Compound	Space group	Functional	Result
η-uranyl oxide	-	r²SCAN	unit cell volume 215.8 Å³; number of formula units Z 4
monoclinic Na5AuCl4	#12	HSE	unit cell volume (Z = 2) 473.4 Å³
orthorhombic SiGe	#51	GGA-PBEsol	unit cell volume 85.77 Å³; number of formula units Z 2; volume per atom 21.44 Å³
full-Heusler LiIrGa2	-	LDA	unit cell volume (Z = 4) 214.0 Å³; volume per atom 13.38 Å³
orthorhombic FeCo	#74	MACE-MPA-0 (machine-learned potential)	unit cell volume 93.00 Å³; number of atoms in the cell 8
tetragonal La2Ni4GaP3	#115	r²SCAN	unit cell volume 156.7 Å³; number of formula units Z 1
In2TiBr2I4	C2/m	HSE	unit cell volume 674.2 Å³; number of atoms in the cell 18
rhombohedral KGa3Al2SnP6	#160	HSE	unit cell volume (hexagonal axes, Z = 3) 875.9 Å³
cubic Mg2RhPd	#225	r²SCAN	unit cell volume (16 atoms) 241.4 Å³
orthorhombic PtZn3	#25	HSE	unit cell volume (Z = 1) 57.77 Å³
tetragonal Ba3GeO5	#140	r²SCAN	unit cell volume 623.2 Å³; number of formula units Z 4
orthorhombic calcium iridate (CaIrO3)	#63	r²SCAN	unit cell volume (Z = 4) 226.2 Å³
cubic molybdenum monocarbide (MoC)	#216	r²SCAN	unit cell volume (8 atoms) 102.4 Å³; volume per atom 12.80 Å³
Sr2ZrTaO6	P4/mmm	PET-OMat-S (machine-learned potential)	unit cell volume (10 atoms) 139.9 Å³
BaTa2F6	P-31m	GGA-PBEsol	unit cell volume (9 atoms) 132.3 Å³
cubic Hf4GaSe8	#216	HSE	unit cell volume 1246 Å³; number of atoms in the cell 52; volume per atom 23.96 Å³